HSE predicts that In3 O7 W1 [Cmcm] has a volume of the conventional unit cell of 556.6 Å³, a number of atoms in the cell of 44 and a volume per atom of 12.65 Å³. SevenNet-0 (machine-learned potential) predicts that Ag2 Ca3 F8 [P2/m] has a volume of the conventional unit cell of 246.4 Å³ and a number of atoms in the cell of 13. DFT-LDA predicts that Al1 As4 Ga2 Y1 [Pm] has a volume of the conventional unit cell (Z = 1) of 197.1 Å³. PBEsol+D3(BJ) gives B1 H1 In1 K1 O9 P2 [P-1] a volume of the conventional unit cell of 347.4 Å³ and a number of formula units Z of 2. SCAN predicts that rock-salt CdTe has a volume of the conventional unit cell of 222.9 Å³ and a number of atoms in the cell of 8. GGA-PBEsol gives VCo3B2 [P6/mmm] a volume of the conventional unit cell (Z = 1) of 55.48 Å³ and a volume per atom of 9.248 Å³. CHGNet 0.3.0+D3(BJ) (machine-learned potential) gives Ga5 In2 P1 Sb6 [R3m] (remark: doubtful: it relaxed to a cell whose proportions differ from the given one's by over 8%) a volume of the conventional unit cell (hexagonal axes) of 1190 Å³ and a number of formula units Z of 3. r²SCAN gives Nb1 O2 Tl1 Y1 [P-3m1] a volume of the conventional unit cell (10 atoms) of 190.8 Å³ and a volume per atom of 19.08 Å³. GGA-PBE gives Hg2 La1 Lu1 [Fm-3m] a volume of the conventional unit cell (Z = 4) of 440.2 Å³ and a volume per atom of 27.51 Å³. r²SCAN predicts that Au1 Li4 Mg1 [P6/mmm] has a volume of the conventional unit cell (6 atoms) of 100.9 Å³. r²SCAN+rVV10 predicts that Co2 P1 Sc1 [Fm-3m] has a volume of the conventional unit cell of 192.8 Å³, a number of atoms in the cell of 16 and a volume per atom of 12.05 Å³. r²SCAN-L gives Zn2CdSe2Te [Cmc21] a volume of the conventional unit cell (24 atoms) of 638.9 Å³. r²SCAN predicts that KNa2TlCl4 [P2/m] has a volume of the conventional unit cell (8 atoms) of 214.9 Å³. GGA-PBEsol gives Mo1 Ta2 W1 [Immm] a volume of the conventional unit cell of 131.5 Å³ and a number of formula units Z of 2. rev-vdW-DF2 gives Cr1 O6 W1 [Amm2] a volume of the conventional unit cell of 217.3 Å³ and a number of atoms in the cell of 16. r²SCAN gives Y4Co4Ga [C2/m] a volume of the conventional unit cell of 353.5 Å³ and a number of atoms in the cell of 18. r²SCAN gives Cs3 Ho1 Nb2 O8 [P-3m1] a volume of the conventional unit cell of 286.2 Å³ and a number of atoms in the cell of 14. GGA-PBEsol gives Cu2 Ge1 Se4 Zn1 [Aem2] a volume of the conventional unit cell of 689.0 Å³ and a number of formula units Z of 4. r²SCAN gives Al1 Mo1 O8 Re1 [P-1] a volume of the conventional unit cell (22 atoms) of 314.6 Å³. GFN1-xTB (tight binding) gives Ge1 Si1 [Cc] a volume of the conventional unit cell of 554.5 Å³ and a number of formula units Z of 12. GGA-PBEsol predicts that Mo1 O12 Te3 [P4/m] has a volume of the conventional unit cell (16 atoms) of 207.5 Å³. GGA-PBEsol gives Nb1 W1 [Cmme] a volume of the conventional unit cell of 131.8 Å³ and a number of formula units Z of 4. SevenNet-l3i5 (machine-learned potential) gives Ba1 Bi2 Re1 [I-4m2] a volume of the conventional unit cell of 504.8 Å³, a number of atoms in the cell of 16 and a volume per atom of 31.55 Å³. GGA-PBEsol gives Ag1 Hf1 Sc1 [Pnma] a volume of the conventional unit cell (Z = 4) of 241.6 Å³.